Formula & Space group & Theory & Result \\
\hline
C14H28MnN2O12S2 & P-1 & r2SCAN+rVV10 & magnetisation μ0M 0.11 T \\
cubic VCo & Pm3̄m, cubic & r²SCAN & magnetisation μ0M 0.95 T; spin polarization at the Fermi level 63 % \\
monoclinic C₆H₄CuN₂O₁₀ & C2/c, monoclinic & r2SCAN+U+rVV10 & magnetisation μ0M 0.053 T \\
rhombohedral BiMgMn₂O₆ & R3, rhombohedral & r2SCAN+U & magnetisation μ0M 0.75 T; spin polarization at the Fermi level 100 % \\